Calculated properties

compound  symmetry  case  functional  formation energy with Fermi level in mid gap [eV]
alpha-SnO  -  Mg<sub>Sn</sub>, Δμ at the growth limit of lowest defect ΔH<sub>f</sub>  r2SCAN+rVV10 with HSE06 band edges  0.94
InAlP2  I-42d  Tb on In's site, in the growth that favours it most  r2SCAN with HSE06 band edges  1.70